[r2SCAN+rVV10] I4/mmm Mn₃Ga (001)/Fm3̄m copper (100) interface: work per unit area to separate the interface into two free surfaces = 3.03 J m-2, shortest film–substrate distance = 2.39 Å, contact potential difference (CPD) = -0.488 eV
[r2SCAN+rVV10] Fm3̄m K₂Pt (110)/Fd3̄m lanthanum zirconate (110) interface: work per unit area to separate the interface into two free surfaces = 0.68 J m-2, shortest film–substrate distance = 2.59 Å, interface dipole potential step ΔV = -0.41 eV